Simulation summary

Task: estimate the r2SCAN result for ZrTi3Zn in P-1.
Answer: highest spin moment in any atom-centred sphere 0.21 μB

Task: estimate the optPBE-vdW result for BaGeF6 in R-3 (remark: without LO-TO splitting).
Answer: highest-frequency Γ mode without LO–TO splitting 575 cm^-1

Task: estimate the AM05 result for Ru2MoTi in P4/mmm, No. 123 ((100) biaxial strain, ε_∥ = +1.6%, ε_⊥ = 0) (remark: doubtful: the average over energy may be far from the value at the Fermi level itself, and can even change the other way).
Answer: electronic DOS in a window of about ±0.2 eV centered on the Fermi energy 0.798 states/eV per atom

Q: What does r2SCAN+D3(BJ) give for Al3Hf6CN2 in C2/m, No. 12?
A: The electronic DOS in a window of about ±0.4 eV centered on the Fermi energy is 0.286 states/eV per atom.